First-principles data

r2SCAN+rVV10 predicts that a film of A15 Nb₃Te(110) on β-Ta₂N(101̄0) has an ideal work of separation of 5.04 J/m², a minimum distance across the interface d_min of 2.09 Å and a work function difference (Nb₃Te minus Ta₂N) of -0.68 eV.